* SrAg5Te4 in Immm: r²SCAN+rVV10 energy above the hull (EAH) 94 meV/atom, cohesive energy (E_coh) 3.16 eV per atom, N(E_F) 0.47 per eV per atom, unenhanced Sommerfeld coefficient γ 11.1 mJ/(mol K²), ρ 6.88 g/cm³, formation energy E_f calculated with spin–orbit coupling (SOC) -0.372 eV per atom
* orthorhombic SrGaP in Pnma, No. 62: r2SCAN energy above the hull (EAH) 13 meV/atom, cohesive energy (E_coh) 3.62 eV per atom, N(E_F) 0.03 per eV per atom, unenhanced Sommerfeld coefficient γ 0.24 mJ/(mol K²), ρ 4.29 g/cm³
* tetragonal BaSnSb in P4/nmm, No. 129: r²SCAN+rVV10 energy above the hull (EAH) 100 meV/atom, cohesive energy (E_coh) 3.56 eV per atom, N(E_F) 0.43 per eV per atom, unenhanced Sommerfeld coefficient γ 3.03 mJ/(mol K²), ρ 5.45 g/cm³, formation energy E_f calculated with spin–orbit coupling (SOC) -0.742 eV per atom
* tetragonal Y₂Ir₃AlSi₄ in P-4m2, No. 115: r2SCAN energy above the hull (EAH) 62 meV/atom, cohesive energy (E_coh) 6.18 eV per atom, N(E_F) 0.45 per eV per atom, unenhanced Sommerfeld coefficient γ 10.5 mJ/(mol K²), ρ 8.82 g/cm³, formation energy E_f calculated with spin–orbit coupling (SOC) -0.988 eV per atom
* La3AgFe4O12 in Pm: r²SCAN+U energy above the hull (EAH) 58 meV/atom, N(E_F) 0.35 per eV per atom, unenhanced Sommerfeld coefficient γ 16.6 mJ/(mol K²), ρ 6.67 g/cm³
* rhombohedral SrLa₃Rh₈ in R3m, No. 160: r2SCAN energy above the hull (EAH) 0.0 meV/atom, cohesive energy (E_coh) 5.38 eV per atom, N(E_F) 0.60 per eV per atom, unenhanced Sommerfeld coefficient γ 16.8 mJ/(mol K²), ρ 9.81 g/cm³
* tetragonal WRu₃Si₂ in P4/mmm, No. 123: r2SCAN energy above the hull (EAH) 0.0 meV/atom, cohesive energy (E_coh) 6.50 eV per atom, N(E_F) 0.35 per eV per atom, unenhanced Sommerfeld coefficient γ 4.92 mJ/(mol K²), ρ 11.5 g/cm³, formation energy E_f calculated with spin–orbit coupling (SOC) -0.462 eV per atom
* orthorhombic Th₂Au₃Zn in Imm2, No. 44: r2SCAN energy above the hull (EAH) 0.0 meV/atom, cohesive energy (E_coh) 4.64 eV per atom, N(E_F) 0.57 per eV per atom, unenhanced Sommerfeld coefficient γ 8.10 mJ/(mol K²), ρ 13.9 g/cm³, formation energy E_f calculated with spin–orbit coupling (SOC) -0.738 eV per atom
* tetragonal Sc₅Al₂Bi in I4/mcm, No. 140: r2SCAN energy above the hull (EAH) 26 meV/atom, cohesive energy (E_coh) 4.18 eV per atom, N(E_F) 0.65 per eV per atom, unenhanced Sommerfeld coefficient γ 12.32 mJ/(mol K²), ρ 4.52 g/cm³, formation energy E_f calculated with spin–orbit coupling (SOC) -0.470 eV per atom
* AgHf4S8 in F-43m: r2SCAN energy above the hull (EAH) 47 meV/atom, cohesive energy (E_coh) 5.61 eV per atom, N(E_F) 0.29 per eV per atom, unenhanced Sommerfeld coefficient γ 8.8 mJ/(mol K²), ρ 6.13 g/cm³, formation energy E_f calculated with spin–orbit coupling (SOC) -1.615 eV per atom
* Nb6VFe in I4/mmm: r2SCAN energy above the hull (EAH) 78 meV/atom, cohesive energy (E_coh) 5.94 eV per atom, N(E_F) 0.87 per eV per atom, unenhanced Sommerfeld coefficient γ 16.48 mJ/(mol K²), ρ 8.29 g/cm³
* orthorhombic Fe₂CoPt₆ in Fmmm, No. 69: r2SCAN energy above the hull (EAH) 0.0 meV/atom, cohesive energy (E_coh) 5.64 eV per atom, N(E_F) 0.45 per eV per atom, unenhanced Sommerfeld coefficient γ 9.54 mJ/(mol K²), ρ 17.31 g/cm³, formation energy E_f calculated with spin–orbit coupling (SOC) -0.267 eV per atom
* monoclinic Sr₂PdAs₂ in C2/m, No. 12: r²SCAN+rVV10 energy above the hull (EAH) 45 meV/atom, cohesive energy (E_coh) 4.01 eV per atom, N(E_F) 0.43 per eV per atom, unenhanced Sommerfeld coefficient γ 5.10 mJ/(mol K²), ρ 5.63 g/cm³
* rhombohedral ordered YTe₀.₅Se₀.₅ in R3m, No. 160: r²SCAN+rVV10 energy above the hull (EAH) 15 meV/atom, cohesive energy (E_coh) 5.31 eV per atom, N(E_F) 0.10 per eV per atom, unenhanced Sommerfeld coefficient γ 0.46 mJ/(mol K²), ρ 6.08 g/cm³, formation energy E_f calculated with spin–orbit coupling (SOC) -1.830 eV per atom
* Ag5Al6 in Cm: r2SCAN energy above the hull (EAH) 48 meV/atom, cohesive energy (E_coh) 3.25 eV per atom, N(E_F) 0.29 per eV per atom, unenhanced Sommerfeld coefficient γ 7.5 mJ/(mol K²), ρ 6.44 g/cm³
* tetragonal SrNiPtGe₂ in I-4m2, No. 119: r2SCAN energy above the hull (EAH) 52 meV/atom, cohesive energy (E_coh) 4.63 eV per atom, N(E_F) 0.59 per eV per atom, unenhanced Sommerfeld coefficient γ 7.00 mJ/(mol K²), ρ 8.53 g/cm³, formation energy E_f calculated with spin–orbit coupling (SOC) -0.642 eV per atom